Computed values

Within r²SCAN, Au4Ag3Pd2 in C2/m, #12 is found to have a Pd-site Vzz of -1.11 ×10²¹ V/m², a magnitude of e²qQ/h at the Pd site of 17.7 MHz and a highest Pd NQR frequency of 5.21 MHz.
Within r2SCAN+rVV10, cubic ruthenium aluminide (110) on top of c-BN (110) (remark: this method failed a lab check: work of separation) is found to have a work per unit area to separate the interface into two free surfaces of 2.20 J m⁻².
TiKIO6 in P312, #149 was studied in r²SCAN, where its mh (∥ ab) equals 6.3 mₑ and its hole effective mass along the c axis equals 17 mₑ.
A Bi vacancy in Ti3Bi6TeO18 in P1, #1 (Wyckoff position 1a at (0.28, 0.48, 0.61), chemical potentials most favourable to the defect) was studied in r2SCAN with HSE06 band edges, where its E_form (EF at midgap) equals 1.79 eV.